Task: estimate the r²SCAN result for CaPtInSn (C2/m).
Answer: imaginary part of the interband dielectric function at 0.5 eV 32, imaginary part of the interband dielectric function at 0.75 eV 34, imaginary part of the interband dielectric function at 1 eV 28, imaginary part of the interband dielectric function at 1.25 eV 21, imaginary part of the interband dielectric function at 1.5 eV 21 and imaginary part of the interband dielectric function at 2 eV 18

Task: estimate the r2SCAN+rVV10 result for I-42m Cu2CdGeTe4(110) covered by Pm-3m SmRh(110).
Answer: minimum distance across the interface d_min 2.58 Å and interface dipole barrier -1.36 eV

Q: What does r2SCAN + SOC give for mobile holes (h⁺) in Bi4Nb2O11 (P-1, #2) (remark: The holes are so heavy that they may hop rather than move in bands, which the calculation assumes)?
A: The 300 K Seebeck coefficient when doped to 1e+18 carriers per cubic centimeter is 713 μV K⁻¹, the 300 K Seebeck coefficient when doped to 1e+19 carriers per cubic centimeter is 515 μV K⁻¹, the 300 K Seebeck coefficient when doped to 1e+20 carriers per cubic centimeter is 316 μV K⁻¹ and the 300 K Seebeck coefficient when doped to 1e+21 carriers per cubic centimeter is 118 μV K⁻¹.

Q: What does PET-OMAD-S (machine-learned potential) give for CuPt3Co4O8 (R-3m, #166)?
A: The Debye temperature Θ_D from the average sound velocity is 475.1 K.

Task: estimate the Boltzmann equation in r2SCAN+rVV10 result for AuAlTe2 (I-42d) (temperature: 300).
Answer: average phonon linewidth-to-frequency ratio at 300 K from the Boltzmann transport equation with r2SCAN 12.91 %

Task: estimate the r²SCAN result for Y4Mg (I4/mmm, #139).
Answer: bulk elastic modulus 41 GPa

Task: estimate the r2SCAN+rVV10 result for Tl2NpBr6 (P-31m, #162).
Answer: average Tl Bader charge 0.70 e, average Np Bader charge 2.13 e and average Br Bader charge -0.59 e

Q: What does SevenNet-l3i5 (machine-learned potential) give for AcLaTl2Se2S2 (P2/m, #10)?
A: The average volume per atom is 32.4 Å3/atom.

Q: What does r2SCAN+rVV10 give for amorphous Si25Se60Te15 (remark: a learned potential made the glass; this method failed its lab check; its conductivities tend to be low)?
A: The AF thermal conductivity at 100 K is 0.114 W/(m K), the AF thermal conductivity at 150 K is 0.123 W/(m K), the AF thermal conductivity at 200 K is 0.129 W/(m K), the AF thermal conductivity at 250 K is 0.133 W/(m K), the AF thermal conductivity at 400 K is 0.138 W/(m K) and the AF thermal conductivity at 500 K is 0.140 W/(m K).

Task: estimate the HISS result for HfNb2Te6 (P-31m) (remark: doubtful: it includes the strain energy of another functional's geometry).
Answer: enthalpy of mixing ΔH_mix from the P-3m1 end members HfTe2 and NbTe2 47.81 meV per atom

Q: What does rev-vdW-DF2 give for Ge2S3H2 (R-3, #148)?
A: The conduction-band effective mass is 0.72 m_e.

Q: What does r2SCAN+U give for K2Cu3RuF12 (R-3m, #166)?
A: The distance to the convex hull is 41 meV per atom and the density is 3.59 g/cm^3.

Q: What does r2SCAN shifted to the HSE06 gap give for Rb3Na(SeO3)2 (P-3m1, #164)?
A: The refractive index extrapolated to infinite wavelength is 1.66, the ε_∞ is 2.74, the optical constant n at 589 nm is 1.68, the optical birefringence (λ → ∞) is 0.097, the birefringence (λ = 589 nm) is 0.104 and the Abbe number is 41.

Q: What does r²SCAN give for amorphous Fe40Ni40B20 (remark: a learned potential made the glass)?
A: The density is 7.83 g/cm^3.

Q: What does r²SCAN give for YNi2Ge2 (I4/mmm, #139) (remark: metallic, and in good metals electrons carry most of the heat)?
A: The Wiedemann–Franz estimate of κ_e at T = 300 K is 33 W/(m K), the K/μ is 2.34, the compressional wave velocity is 5.27 km s⁻¹, the v_t is 2.75 km s⁻¹, the average sound speed v_avg is 3.07 km s⁻¹, the Debye temperature is 364 K and the theoretical minimum κ_L is 0.95 W/(m K).

Task: estimate the PBEsol result for Ge4Te3Se (R3m, #160).
Answer: enthalpy of formation -0.12 eV per atom

Task: estimate the r²SCAN result for CsRbGeO2S (C2/m).
Answer: valence-band separation E_v1 − E_v2 0.10 eV

Task: estimate the r²SCAN result for A15 V3Rh.
Answer: number of 3d electrons per vanadium atom in filled states 3.9, centroid of the occupied V 3d PDOS (E_F = 0) -1.86 eV, number of 4d electrons per rhodium atom in filled states 8.2 and centroid of the occupied Rh 4d PDOS (E_F = 0) -3.81 eV

Task: estimate the r2SCAN+rVV10 result for Cd3Te2Se (Cc, #9).
Answer: enthalpy of formation -0.58 eV per atom

Q: What does r²SCAN give for the (01-18) surface of Na2CoAlO4 (R-3m) (no spin)?
A: The γ_surf is 1.00 J/m^2.

Q: What does r2SCAN+rVV10 give for CaLa2GaN (P4/mmm, #123)?
A: The Ca-site V_zz is -7.46 ×10²¹ V/m², the EFG asymmetry (Ca) is 0.00, the unsigned quadrupole coupling constant (QCC) of Ca is 7.36 MHz, the highest ν_NQR(Ca) is 1.58 MHz, the La-site V_zz is -26.2 ×10²¹ V/m² and the EFG asymmetry (La) is 0.18.

Task: estimate the r²SCAN result for NdZnSbO (P4/nmm, #129).
Answer: rms vibrational amplitude of neodymium along a single axis at T = 298 K 0.084 Å, rms vibrational amplitude of zinc along a single axis at T = 298 K 0.126 Å, rms vibrational amplitude of antimony along a single axis at T = 298 K 0.107 Å and rms vibrational amplitude of oxygen along a single axis at T = 298 K 0.088 Å

Q: What does r2SCAN+rVV10 give for Pb2ZnO2Cl2 (C2/m, #12) (-1.5% biaxial strain in the (001) plane)?
A: The strain energy E_s is 3.478 meV per atom and the average in-plane stress (tensile positive) is -1.808 GPa.

Q: What does r²SCAN give for Ta2FeCo (Amm2, #38)?
A: The orbital-resolved DOS at E_F for Ta 5d (eV⁻¹ per Ta atom) is 0.56, the orbital-resolved DOS at E_F for Fe 3d (eV⁻¹ per Fe atom) is 0.69 and the orbital-resolved DOS at E_F for Co 3d (eV⁻¹ per Co atom) is 0.51.